compound; symmetry; method; result
AlVO₄ (aluminum vanadate); P2/c; HSE06; "optical permittivity ε_opt 5.60; optical refractive index 2.37; refractive index anisotropy (Δn) 0.271; optical reflectivity at photon energies below E_g 0.165; electronic polarizability 7.89 Å³ per formula unit"
NiIrTeO₆; P-31c; r2SCAN+U; "average atomic basin volume of nickel from Bader analysis 9.4 Å^3; average atomic basin volume of iridium from Bader analysis 12.1 Å^3; average atomic basin volume of tellurium from Bader analysis 9.0 Å^3; average atomic basin volume of oxygen from Bader analysis 11.5 Å^3"
ordered Ba₀.₅Sr₀.₅Sn; Pmc2₁; r2SCAN; "average Ba Bader charge 1.16 e; average Sr Bader charge 1.34 e; average Sn Bader charge -1.25 e"
Sc₂RuSnC; P4/mmm; r2SCAN; "modulus of elasticity in shear 66.5 GPa; elastic modulus 172 GPa; Poisson ratio 0.29; mass per unit volume 6.43 g/cm^3; hydrostatic bulk modulus 132 GPa; universal elastic anisotropy index 0.76"
NpOsPN; P4/nmm; r2SCAN; "absorption cross section per unit volume of a small sphere in water from 400 to 700 nm 15 μm²/μm³; absorption cross section per unit volume of a small sphere in water from 700 to 1350 nm 5.6 μm²/μm³"
ZrFe6Sn6; P6/mmm; r2SCAN; calculated E_g (with SOC) 0.00 eV
Ti₁₁O₁₈; P1; r2SCAN+U; "average Ti Bader charge 2.14 e; average O Bader charge -1.31 e"
LaFe2GeN; Cmcm; r2SCAN; density of states at the Fermi level 0.066 per eV per atom